Simulation summary

1. orthorhombic RuTaSc in #47: DFT (r2SCAN) unit cell volume 207.5 Å³, number of atoms in the cell 12
2. monoclinic Ag<sub>7</sub>InO<sub>4</sub> in #10: MACE-MPA-0 (machine-learned potential) cell volume (12 atoms) 227.4 Å³, volume per atom 18.95 Å³
3. BaZrPb2O7 in Imma: SevenNet-l3i5+D3(BJ) (machine-learned potential) unit-cell volume 650.6 Å³, number of atoms in the cell 44
4. Y6As2PSb3 in C2/m: hybrid DFT (HSE06) cell volume V 640.0 Å³, number of formula units Z 2
5. orthorhombic TeOH<sub>2</sub> in #29: vdW-DF2 cell volume V 245.2 Å³, number of formula units Z 4, volume per atom 15.32 Å³
6. trigonal In<sub>2</sub>PAs in #156: WC unit cell volume 108.5 Å³, number of formula units Z 1, volume per atom 27.12 Å³
7. monoclinic Pb<sub>2</sub>AsTaS<sub>6</sub> in #12: DFT (PBE) unit-cell volume (20 atoms) 461.8 Å³, volume per atom 23.09 Å³
8. GaAl2Sb3 in Imm2: DFT (r2SCAN) unit-cell volume 351.2 Å³, number of atoms in the cell 12, volume per atom 29.27 Å³
9. cubic Al<sub>16</sub>Pd<sub>7</sub>Sc<sub>6</sub> in #225: r2SCAN+rVV10 unit cell volume 1899 Å³, number of atoms in the cell 116
10. rhombohedral AgCaSeCl in #166: PET-OMat-S+D3(BJ) (machine-learned potential) cell volume (hexagonal axes) 575.4 Å³, number of atoms in the cell 24, volume per atom 23.97 Å³
11. Li4NCl in R-3m: optB88-vdW volume of the unit cell (hexagonal axes) 225.6 Å³, number of atoms in the cell 18
12. trigonal GaInSbAs in #156: DFT-LDA unit cell volume 111.0 Å³, number of formula units Z 1
13. scheelite hafnium germanate: optB88-vdW unit cell volume (24 atoms) 252.5 Å³, volume per atom 10.52 Å³
14. rhombohedral palladium in #166: GFN1-xTB (tight binding) cell volume (hexagonal axes) 143.0 Å³, number of atoms in the cell 9
15. aurostibite (gold diantimonide): PET-OMat-S (machine-learned potential) unit cell volume (12 atoms) 309.5 Å³
16. monoclinic Hg<sub>2</sub>ZnO<sub>3</sub> in #9: DFT (PBEsol) volume of the unit cell (24 atoms) 359.9 Å³
17. cubic perovskite thallium manganese chloride: DFT (PBE) conventional cell volume (Z = 1) 127.8 Å³
18. cubic KRbO in #216: hybrid DFT (HSE06) volume of the conventional unit cell (Z = 4) 287.3 Å³, volume per atom 23.94 Å³
19. Mn3H13P7O17 in P1: r2SCAN+U+rVV10 unit-cell volume (Z = 2) 997.6 Å³, volume per atom 12.47 Å³
20. monoclinic Pt<sub>2</sub>Ba<sub>6</sub>IBr<sub>3</sub> in #12: r2SCAN+rVV10 unit-cell volume 895.7 Å³, number of formula units Z 2, volume per atom 37.32 Å³
21. cubic Sr<sub>7</sub>NaO<sub>7</sub>F in #198: DFT (PBEsol) unit cell volume (64 atoms) 1066 Å³
22. ZrTaO4 in I41md: DFT (r2SCAN) unit cell volume (24 atoms) 295.9 Å³
23. rhombohedral AlGa<sub>2</sub>ScO<sub>6</sub> in #146: DFT (PBEsol) volume of the unit cell (hexagonal axes, 30 atoms) 295.6 Å³
24. IrIn2O6 in P42/mnm: MACE-MPA-0 (machine-learned potential) cell volume V 230.2 Å³, number of formula units Z 2, volume per atom 12.79 Å³
25. Tl2Ga2Se3Te in R3m: DFT-LDA volume of the unit cell (hexagonal axes) 669.3 Å³, number of formula units Z 3
26. monoclinic Pt<sub>2</sub>SrAs<sub>2</sub> in #14: DFT (r2SCAN) unit cell volume (20 atoms) 400.4 Å³
27. orthorhombic Sn<sub>4</sub>ZnAlIn<sub>4</sub>Mg<sub>2</sub> in #23: DFT (PBEsol) unit cell volume (Z = 2) 583.8 Å³
28. tetragonal HgMg<sub>2</sub>Se<sub>3</sub> in #115: r2SCAN+rVV10 unit-cell volume 324.0 Å³, number of atoms in the cell 12
29. tetragonal tungsten trioxide in #129: DFT-LDA conventional cell volume 108.2 Å³, number of atoms in the cell 8
30. B2SbAs in P-4m2: SevenNet-0 (machine-learned potential) volume of the conventional unit cell 64.50 Å³, number of atoms in the cell 4, volume per atom 16.12 Å³
31. Ta4Au in I4/m: HISS conventional cell volume (Z = 2) 178.4 Å³
32. PbCr2GeO6 in P4mm: rev-vdW-DF2 unit cell volume (Z = 1) 124.9 Å³, volume per atom 12.49 Å³